Mg3TeSe2 in Immm was studied in PBEsol (remark: doubtful), where its static dielectric constant equals 22.5. Within BLYP, bixbyite In2O3 is found to have a static dielectric constant of 12.8. Within r2SCAN, ordered In0.5Al0.25Ga0.25P0.75As0.25 in Cm (under biaxial strain of -0.5% in the (010) plane) is found to have a static dielectric constant of 11.9. ordered Ba0.5Sr1.5MgAs2 in Cm was studied in PBEsol (remark: doubtful), where its static dielectric constant equals 16.1. AgLa3S7Si in P63 was studied in r2SCAN, where its static dielectric constant equals 15.2. Within r²SCAN and r²SCAN+rVV10, ordered InSe0.5S0.5 in P3m1 is found to have a static dielectric constant of 9.6. Within r2SCAN, BaAlSi4O3N5 in Cmc21 is found to have a static dielectric constant of 13.2. Na2YGaS4 in I-4 was studied in r2SCAN, where its static dielectric constant equals 7.1. Within r2SCAN, Ca3O6Se in R-3 is found to have a static dielectric constant of 9.5.